{"compound": "rhombohedral cesium thallium yttrium fluoride (CsTl2YF6)", "space_group": "R-3", "method": "hybrid DFT (HSE06)", "calculated smallest valence-to-conduction band separation at the same k-point [eV]": 5.88, "calculated E_g (with SOC) [eV]": 5.45, "calculated smallest direct gap including spin–orbit coupling (SOC) [eV]": 5.68}
{"compound": "orthorhombic RhPSe", "space_group": "Pbca", "method": "hybrid DFT (HSE06)", "calculated smallest valence-to-conduction band separation at the same k-point [eV]": 1.84, "calculated E_g (with SOC) [eV]": 1.53}